Computed values

Within the learned potential PET-MAD, at its own relaxed structure and not DFT's, ScSe<sub>2</sub> (space group P2<sub>1</sub>/c) is found to have a volume in a learned potential, at its own relaxed structure of 20.51 Å³ per atom, a formation energy in a learned potential, at its own relaxed structures of -1.463 eV per atom and an energy above rivals in a learned potential, at its own relaxed structures of 186 meV per atom.